Computed values

At the HSE level, Ti2WAl2 (space group C2/m) (+2.4% biaxial strain in the (001) plane, other dimensions held) shows a DOS within ~0.2 eV of E_F of 0.369 states/eV per atom, an E_strained − E_unstrained of 19.61 meV per atom and an average in-plane stress (tensile positive) of 7.757 GPa.
According to AM05, In1 Li2 Ru1 (space group F-43m, no. 216) has a DOS within ~0.2 eV of E_F of 0.523 states/eV per atom and a mean carrier speed at the Fermi energy of 4.371 10⁵ m/s.
At the mTASK level, Fe2 Mn1 Nb3 (space group P4/mmm, no. 123) shows a DOS within ~0.2 eV of E_F of 0.619 states/eV per atom, a spin polarisation in the vicinity of the Fermi level of 28.23 % and a largest atomic spin magnetic moment of 3.054 Bohr magnetons.
According to vdW-DF-C09, 1T-NbSe2 (space group P-3m1) (+5.4% shear strain between [11-20] and [0001]) has a DOS within ~0.2 eV of E_F of 0.579 states/eV per atom, a mean carrier speed at the Fermi energy of 4.805 10⁵ m/s, an E_strained − E_unstrained of 4.393 meV per atom and a shear stress of 1.188 GPa.
At the r²SCAN level, W3Mo (space group P4/nmm) shows a DOS within ~0.2 eV of E_F of 0.454 states/eV per atom.
At the GGA-PBEsol level, Ga1 Sr3 (space group P4/mmm, no. 123) shows a DOS within ~0.2 eV of E_F of 0.952 states/eV per atom, an isotropic shear modulus μ (Hill approximation) of 12.18 GPa, an isotropic Young's modulus in the Voigt–Reuss–Hill (VRH) scheme of 30.07 GPa, an elastic constant C11 of 38.68 GPa, an elastic constant C12 of 8.47 GPa and an elastic constant C13 of 12.63 GPa.
At the r²SCAN level, Cr3C2 (space group Cmcm) shows a DOS within ~0.2 eV of E_F of 0.690 states/eV per atom.
At the HSE level, a (110) surface slab of Co5 Ir4 (about 11 Å thick ({100} on the underlying cubic axes), with Ni for the outermost Co) shows a DOS within ~0.2 eV of E_F of 0.368 states/eV per atom, a spin polarisation in the vicinity of the Fermi level of 17.91 % and a largest atomic spin magnetic moment of 2.175 Bohr magnetons.
At the r²SCAN level, Bi2 Sr1 Zn2 (space group P-3m1, no. 164) shows a DOS within ~0.2 eV of E_F of 0.053 states/eV per atom.
At the r²SCAN level, Ta1 W2 (space group Cmmm, no. 65) shows a DOS within ~0.2 eV of E_F of 0.424 states/eV per atom.
According to HSE, Co2 Ga2 Hf1 Ir2 Mn1 (space group P-4m2, no. 115) has a DOS within ~0.2 eV of E_F of 0.211 states/eV per atom, a spin polarisation in the vicinity of the Fermi level of 9.35 % and a largest atomic spin magnetic moment of 3.704 Bohr magnetons.
At the rev-vdW-DF2 level, the (110) facet of Ag1 Pd1 Zr1 (space group I4mm, no. 107) (12.3 Å film) shows a DOS within ~0.2 eV of E_F of 0.646 states/eV per atom.
At the mBEEF level, ZrCu2Sn (space group Fm-3m) shows a DOS within ~0.2 eV of E_F of 0.390 states/eV per atom and a mean carrier speed at the Fermi energy of 5.220 10⁵ m/s.
According to DFT-LDA, dhcp Al (space group P63/mmc) (+1.5% biaxial strain in the (0001) plane) has a DOS within ~0.2 eV of E_F of 0.392 states/eV per atom, a mean carrier speed at the Fermi energy of 12.96 10⁵ m/s, an E_strained − E_unstrained of 3.650 meV per atom and an average in-plane stress (tensile positive) of 2.072 GPa.
At the r²SCAN level, ScIrZn2 (space group I4/mmm) shows a DOS within ~0.2 eV of E_F of 0.319 states/eV per atom, a mean carrier speed at the Fermi energy of 7.147 10⁵ m/s, a Drude ħω_p (rms average over x, y and z) of 5.505 eV, a basal-plane Drude plasma energy ħω_p of 5.900 eV, a Drude plasma frequency for light polarized along c of 4.614 eV and a ρ_0λ averaged over transport directions of 12.61 10⁻¹⁶ Ω m².
According to OFR2, Ag1 Au4 Ba2 Cd2 Zn1 (space group C222, no. 21) (remark: doubtful) has a DOS within ~0.2 eV of E_F of 0.392 states/eV per atom.